Formula, Symmetry, Functional, Critical temperature for antiferromagnetic order [K], Mean-field ordering temperature [K], Weiss temperature θW [K], Magnon bandwidth W [meV], Maximum magnon velocity v_max [km/s], Lowest spin-wave speed c_min [km/s]
chromium(II) orthosilicate, Fddd, r2SCAN+U, 55, 819, -863, 42, 15, 5.1